When InF3 (space group R-3c, No. 167) is calculated with revPBE, the conventional cell volume (hexagonal axes, 24 atoms) is 419.8 Å³ and the volume per atom is 17.49 Å³.

When TaC (space group P6_3/mmc, No. 194) is calculated with r2SCAN meta-GGA, the conventional cell volume (Z = 2) is 44.36 Å³.

We ran optB86b-vdW on PbIBr2 (space group C2/m) and found that its conventional cell volume is 634.6 Å³ and its number of atoms in the cell is 16.

We ran r2SCAN meta-GGA on Al2F7 (space group I-4m2, No. 119) and found that its conventional cell volume is 449.3 Å³ and its number of atoms in the cell is 36.

When Hg3W10Si16 (space group I4/mmm, No. 139) is calculated with r²SCAN+rVV10, the conventional cell volume (Z = 2) is 842.2 Å³ and the volume per atom is 14.52 Å³.

We ran r2SCAN meta-GGA on Y6AsN2S2 (space group C2/m, No. 12) and found that its conventional cell volume is 449.7 Å³ and its number of atoms in the cell is 22.

We ran PET-OMAD-S (machine-learned potential) on GaSc3N4 (space group P6_3mc, No. 186) and found that its conventional cell volume is 202.0 Å³ and its number of formula units Z is 2.

When PbFe2Si (space group P4/mmm, No. 123) is calculated with MS-B86bl, the conventional cell volume (Z = 1) is 62.02 Å³.

We ran SCAN on rhombohedral AlLaO3 (space group R-3c, No. 167) and found that its conventional cell volume (hexagonal axes) is 325.2 Å³ and its number of formula units Z is 6.

When NpSc2Cs2S6 (space group C2/m, No. 12) is calculated with r²SCAN+rVV10, the conventional cell volume is 628.1 Å³ and the number of formula units Z is 2.

We ran r2SCAN meta-GGA on ZnHf (space group Pm-3m, No. 221) and found that its conventional cell volume is 35.26 Å³, its number of formula units Z is 1 and its volume per atom is 17.63 Å³.

We ran DFT (PBEsol) on NiCo3Ti8 (space group C2/m, No. 12) (remark: doubtful: it relaxed to a cell whose proportions differ from the given one's by over 8%) and found that its conventional cell volume (24 atoms) is 331.8 Å³.